Formula	Symmetry	System	Theory	Remark	Result	observed
trigonal Cu1 H6 Ir1 Na2	P-3m1, no. 164	-	r2SCAN shifted to the HSE06 gap	-	theoretical blueshift of the absorption onset from the bandgap 0.36 eV; direct absorption edge (α = 10 μm⁻¹) 3.51 eV; α at 589 nm (direct transitions only) 0.00 per μm; ideal solar cell efficiency for a 0.5 μm thick absorber with direct absorption only 4.8 %	-
triclinic C18H16O4S2	P-1, no. 2	-	r2SCAN+rVV10	-	45 component of the elastic stiffness tensor in Voigt notation -1.3 GPa; 46 component of the elastic stiffness tensor in Voigt notation 1.8 GPa; 56 component of the elastic stiffness tensor in Voigt notation -1.0 GPa	-
monoclinic F6 In2 Ti1	C2/m, no. 12	-	PBEsol	doubtful	ν_VRH 0.306	-
Eu2OI2	Ibam	-	r2SCAN+rVV10	-	I 5p PDOS per atom integrated over occupied states 5.2; normalized first moment of the occupied I 5p projected density of states about EF -4.84 eV	-
monoclinic Ag1 Cr1 F4	P21/c, no. 14	(100) slab, top layer a half-occupied layer of Ag, then F	r2SCAN+U	-	theoretical Eg,surf 1.89 eV	-
indium(III) phosphide	-	C on the P site paired with C on the P site	HSE06	-	(-2/+2) CTL above the VBM 0.81 eV; (-2/+2) CTL below the CBM 0.54 eV	-
BeCdSn2As4	I-4	Ni on Sn's site, site 2d at 0 0.5 0.75	r2SCAN+rVV10 with HSE06 band edges	-	(-1/0) CTL above the VBM 0.42 eV; (-1/0) CTL below the CBM 0.42 eV; (-2/-1) CTL above the VBM 0.72 eV; (-2/-1) CTL below the CBM 0.11 eV	-
orthorhombic Ga1 Te1 Y2	Cmcm, no. 63	(001) slab, 8.2-Å-thick slab	LDA	-	electron work function 3.51 eV	-
RbGe3TaO9	P-6c2	neutral Ge vacancy, Ge-rich	r2SCAN	-	ΔM_net 0.0 Bohr magnetons	-
La4NiBr5	Immm	-	HSE06	-	magnitude of the largest La magnetic moment within atomic spheres 0.25 Bohr magnetons; magnitude of the largest Ni magnetic moment within atomic spheres 0.15 Bohr magnetons	-
monoclinic Ca2 S5 Sb2	P21/c, no. 14	vacant Ca site, 4e (0.33, 0.23, 0.17), under optimal growth conditions for forming this defect	r2SCAN+rVV10 with HSE06 band edges	-	defect formation energy E^f for a mid-gap Fermi level 0.47 eV	-
monoclinic Ba1 Cl6 Mn1	C2/c, no. 15	-	r2SCAN+U+rVV10	-	opposite-spin valence band edge below the VBM 0.01 eV; opposite-spin conduction band edge above the CBM 1.93 eV	-
orthorhombic Hg1 Te4 Zn3	Pmn21, no. 31	Al on the Zn site, Wyckoff site 2a, x = 0, y = 0.83, z = 0.5	DD-RSH-CAM	-	(-1/+1) CTL above the VBM 1.82 eV; (-1/+1) CTL below the CBM 0.22 eV	-
half-Heusler TiNiPb	-	-	r2SCAN shifted to the HSE06 gap	-	α at 589 nm (direct transitions only) 68 per μm; ideal solar cell efficiency for a 0.5 μm thick absorber with direct absorption only 4.6 %	-
amorphous Ta63La21Hf16 oxide	-	-	r2SCAN	a learned potential made the glass	εs 19.857	-
ThCr2Si2	I4/mmm	-	PBEsol	-	current-weighted carrier mean free path ℓ (300 K) 2.9 nm; absolute spin polarisation of the current 0.0 %	-
orthorhombic Al1 Mg1 Sr1	Pnma, no. 62	-	r2SCAN	-	electric field gradient Vzz at Sr 3.19 ×10²¹ V/m²; ηQ(Sr) 0.33; Sr quadrupolar coupling magnitude 23.5 MHz; highest ν_NQR(Sr) 3.89 MHz; electric field gradient Vzz at Mg 0.46 ×10²¹ V/m²; ηQ(Mg) 0.25	-
monoclinic I5 In2 Tl3	C2/m, no. 12	-	r2SCAN	doubtful	me* 0.30 m0	-
triclinic C7H11MnN5O7	P-1, no. 2	-	r2SCAN+rVV10	-	N 2p PDOS per atom integrated over occupied states 3.5; centre of gravity of the occupied N 2p states with respect to the top of the valence band -5.60 eV; H 1s PDOS per atom integrated over occupied states 0.4; centre of gravity of the occupied H 1s states with respect to the top of the valence band -8.29 eV	-
zinc(II) selenide	-	+3% strain applied along the [111] axis	PET-MAD-S 1.6 (machine-learned potential)	-	average κL at 300 K 19.28 W m⁻¹ K⁻¹; phonon thermal conductivity perpendicular to the c-axis at 300 K 19.27 W m⁻¹ K⁻¹; phonon thermal conductivity along the c-axis at 300 K 19.28 W m⁻¹ K⁻¹; average κL at 300 K (isotopically pure) 20.57 W m⁻¹ K⁻¹	unstrained ZnSe (F-43m): thermal conductivity = 0.19 W/(cm K) (298 K); unstrained ZnSe (cubic, F-43m): thermal conductivity = 18 W/(m K) (single crystal); unstrained ZnSe (sphalerite, F-43m): thermal conductivity = 19 W/(m K)
Si0.59375Ge0.28125Sn0.125/germanium interface on a (001) Si0.5Ge0.5 substrate	-	-	HSE06+SOC	-	conduction band offset of Ge with respect to Si0.59375Ge0.28125Sn0.125 0.290 eV; valence band offset of Si0.59375Ge0.28125Sn0.125 with respect to Ge -0.325 eV; theoretical Eg(Si0.59375Ge0.28125Sn0.125) 0.716 eV; theoretical Eg(Ge) 0.681 eV	-
hexagonal In1 N2 Zr3	P63/mmc, no. 194	-	PBEsol	-	volume per atom 15.2 Å3/atom	-
monoclinic magnesium metaphosphate	C2/c, no. 15	vacant O site, crystallographic site 8f, atomic coordinates (0.03, 0.38, 0.4)	HSE06	further charges may be stable	(+1/+2) CTL above the VBM 1.46 eV; (+1/+2) CTL below the CBM 6.28 eV; (0/+1) CTL above the VBM 1.93 eV; (0/+1) CTL below the CBM 5.81 eV	-
trigonal Pb2 Se2 Sn1 Te1	P-3m1, no. 164	under biaxial strain of +4.5% in the (10-10) plane, other dimensions fixed	PBEsol	doubtful: the gap is so narrow that the bands may be crossed or inverted	theoretical minimum direct band gap 0.249 eV	-
amorphous LaAlO3	-	Zn on Al's site, mean over sites	r2SCAN	the same calculation in HSE06 failed its lab check; a learned potential made the glass	(-1/0) CTL above the VBM 0.35 eV	-
9R-BaRuO3	R-3m	+5.4% shear strain between [1-100] and [11-20]	HSE06	-	D(E) averaged from about 0.4 eV below to about 0.4 eV above EF 0.359 states/eV per atom; strain energy 6.213 meV/atom; shear stress τ 2.443 GPa	-
orthorhombic Ge1 Ni2 Rh2 Si1	Pmc21, no. 26	-	r2SCAN	-	imaginary part of the interband dielectric function at 3 eV 16; imaginary part of the interband dielectric function at 5 eV 8.5	-
cubic methane	I-43m, no. 217	external pressure of 1 GPa	HSE06+D3	-	theoretical E_gap 9.70 eV	-
orthorhombic lanthanum yttrium oxide	-	vacant O site, crystallographic site 8d, x/a = 0.19, y/b = 0.57, z/c = 0.69	r2SCAN with HSE06 band edges	further charges may be stable	(-2/-1) CTL above the VBM 5.48 eV; (-2/-1) CTL below the CBM 0.83 eV	-
tetragonal Mg30 O32 Ti1 Zn1	P4/mmm, no. 123	-	r2SCAN+U	-	n-type DOS effective mass 0.27 m0; conduction band effective density of states Nc at 300 K 3.6e+18 per cm³; energy distance to the next-lowest conduction band with the same spin orientation 0.55 eV; separation between Ec↑ and Ec↓ 0.04 eV; density-of-states mass md* for holes 19 m0; effective valence band density of states (300 K) 2.1e+21 per cm³	-
InF	Pnma	-	r2SCAN+rVV10	-	density of states at the Fermi level 0.074 per eV per atom	-
Zn2OS	I-42d	at 300 K	r2SCAN	-	phonon frequency at 50% of cumulative κ_lat (grain size 100 nm) 71 cm^-1; phonon frequency at 90% of cumulative κ_lat (grain size 100 nm) 150 cm^-1	-